crystal, space group, method, remark, formation energy from the elements [eV atom⁻¹], experimental value
Ti2IrPtNi2Al2, P-4m2, PET-OMat-S (machine-learned potential), -, -0.80, -
hexagonal Mg₃NiPt₂In₃, "P-62m, no. 189", DFT (r2SCAN), -, -0.52, -
tetragonal Rb₂CsIrCl₆, "I4/m, no. 87", hybrid DFT (HSE06), -, -1.54, -
Y6As2Sb3Bi, C2/m, hybrid DFT (HSE06), doubtful: it includes the strain energy of another functional's geometry, -1.47, -
monoclinic Sr₂In₂Ga, "C2/m, no. 12", DFT (r2SCAN), -, -0.56, -
orthorhombic Tl₃MnO₆, "Ibca, no. 73", r²SCAN+U+rVV10, -, -1.12, -
tetragonal Sr₂ZnN₂, "I4/mmm, no. 139", DFT (r2SCAN), -, -0.72, -
monoclinic La₆AsTe₅, "C2/m, no. 12", r²SCAN+rVV10, -, -1.87, -
tetragonal BaPt₂In₂, "I4/mmm, no. 139", optPBE-vdW, -, -0.71, -
monoclinic LaIn₂AlS₆, "C2/c, no. 15", r²SCAN+rVV10, -, -1.25, -
orthorhombic ScHf₂As, "Cmcm, no. 63", DFT (PBEsol), -, -0.67, -
orthorhombic K₂U₂O₇ (potassium diuranate), "Imma, no. 74", DFT (r2SCAN), -, -3.08, "K2U2O7 (R-3m): formation enthalpy -3250.5 kJ/mol (298.15 K, solution calorimetry)"
Bi4As2Se3O, Cm, MACE-MPA-0 (machine-learned potential), -, -0.36, -
orthorhombic Re₂CoSn₃, "Cmmm, no. 65", SevenNet-0 (machine-learned potential), -, 0.19, -
monoclinic Li₂ZnBe₂O₄, "Cm, no. 8", DFT (r2SCAN), -, -2.22, -
monoclinic K₂Na₂AcO₄, "C2/m, no. 12", DFT (r2SCAN), -, -1.88, -
Ca3Ni2In7, Cmmm, DFT (r2SCAN), -, -0.41, -
tetragonal CoAuZn₂, "P4/mmm, no. 123", DFT (r2SCAN), -, -0.10, -
monoclinic C₁₆H₈F₆, "C2/c, no. 15", r²SCAN+rVV10, -, -0.37, -
SrCaZn4Bi4, C2/m, DFT (r2SCAN), -, -0.38, -
hexagonal Hf₄InSiC₂, "P-6m2, no. 187", DFT (r2SCAN), -, -0.82, -
RbCuZrS3, Cmcm, DFT (r2SCAN), -, -1.49, -
orthorhombic SnPb₃S₃Se, "Pmmm, no. 47", PET-OMAD-S (machine-learned potential), -, -0.52, -
gamma-silver tungstate, -, B3LYP, -, -1.45, "Ag2WO4 (phase not stated): formation enthalpy -221.2 kcal/mol, or -1.37 eV/atom (298 K)"